Formula	Space group	Functional	Remark	Result
triclinic SrCuHg₂F₈	P1̄	r²SCAN+U	-	unit cell volume (12 atoms) 171.6 Å³
orthorhombic HfTiN₂Cl₂	Pmm2	DFT-LDA	-	volume of the conventional unit cell 101.7 Å³; number of atoms in the cell 6
InGa6As7	I-4m2	PET-MAD-S 1.6 (machine-learned potential)	-	cell volume 660.6 Å³; number of formula units Z 2; volume per atom 23.59 Å³
rhombohedral cesium hexafluorobromate(V)	R3̄m	PET-MAD-S 1.6 (machine-learned potential)	-	volume of the unit cell (hexagonal axes) 444.8 Å³; number of atoms in the cell 24
rhombohedral LaBiO₃	R3̄	GGA-PBEsol	-	unit cell volume (hexagonal axes, Z = 6) 505.5 Å³
kesterite copper cadmium germanium sulfide	-	SOGGA	-	unit cell volume (Z = 2) 307.2 Å³
triclinic As₄S₃O	P1	HSE06+D3(BJ)	-	volume of the unit cell (8 atoms) 166.1 Å³; volume per atom 20.76 Å³
Sc2Pd	P-62m	r²SCAN	-	volume of the conventional unit cell 186.5 Å³; number of formula units Z 3
triclinic P₂O₂F₄	P1̄	r²SCAN+D4	-	unit-cell volume 233.4 Å³; number of formula units Z 2
orthorhombic SiGe	I2₁2₁2₁	GGA-PBEsol	-	cell volume V 340.7 Å³; number of atoms in the cell 16; volume per atom 21.30 Å³
trigonal GeBi₃SbTe₇	P3m1	DFT-LDA	-	unit-cell volume 376.7 Å³; number of atoms in the cell 12
hexagonal HfZrAl	P6₃/mmc	MACE-MPA-0 (machine-learned potential)	-	volume of the conventional unit cell 120.8 Å³; number of formula units Z 2
tetragonal TaWB	P4/mbm	DFT-LDA	-	unit cell volume (Z = 4) 150.2 Å³
In3GaN4	Pm-3m	GGA-PBEsol	-	unit cell volume (8 atoms) 95.40 Å³; volume per atom 11.92 Å³
cubic CoSn	Pm3̄m	GGA-PBEsol	-	unit cell volume 29.89 Å³; number of atoms in the cell 2
monoclinic Co₂Pt₂Rh₃	Cm	GGA-PBEsol	-	conventional cell volume (14 atoms) 185.7 Å³; volume per atom 13.26 Å³
rhombohedral palladium monoselenide	R3̄m	optB86b-vdW	-	cell volume V (hexagonal axes) 232.9 Å³; number of atoms in the cell 12
tetragonal Hf₂Mn	I4/mmm	LAK	-	cell volume 112.5 Å³; number of atoms in the cell 6
rhombohedral LiSbTe₂	R3̄m	HSE06+D3	-	conventional cell volume (hexagonal axes, Z = 3) 310.3 Å³
monoclinic SnIrSe	P2₁/c	r²SCANh	-	unit-cell volume (Z = 4) 241.6 Å³; volume per atom 20.13 Å³
Ta8Fe	I4/mmm	r²SCAN	-	conventional cell volume 310.7 Å³; number of formula units Z 2
tetragonal indium(II) telluride	I4/mcm	HSEsol	-	unit cell volume (16 atoms) 499.2 Å³; volume per atom 31.20 Å³
trigonal Co₂CCl₂	P3̄m1	rVV10	-	unit cell volume 69.68 Å³; number of formula units Z 1
monoclinic Al₂Si₂O₇	P2₁/m	GGA-PBEsol	-	unit cell volume (22 atoms) 225.8 Å³
monoclinic SnGe	C2/m	GGA-PBEsol	-	unit cell volume 180.5 Å³; number of formula units Z 4
cubic Sr₂HfPtO₆	Fm3̄m	GGA-PBEsol	-	unit cell volume 517.2 Å³; number of atoms in the cell 40; volume per atom 12.93 Å³
monoclinic Sn₃C₄	C2/m	r²SCAN	-	volume of the conventional unit cell (Z = 4) 414.3 Å³
orthorhombic K₂SnSe₃	Cmce	r²SCAN+rVV10	-	cell volume V 1407 Å³; number of atoms in the cell 48; volume per atom 29.32 Å³
In(OH)S	Cmc21	HSE06+D3	-	volume of the unit cell (16 atoms) 223.2 Å³
orthorhombic Cd₂Al	Cmmm	SG4	-	volume of the conventional unit cell (Z = 4) 237.9 Å³; volume per atom 19.82 Å³
O1-nickel(IV) oxide	-	rVV10	doubtful: it relaxed to a cell whose proportions differ from the given one's by over 8%	unit cell volume 29.97 Å³; number of formula units Z 1
SrN2	C2/c	PET-MAD-S 1.6 (machine-learned potential)	-	volume of the unit cell 184.9 Å³; number of formula units Z 4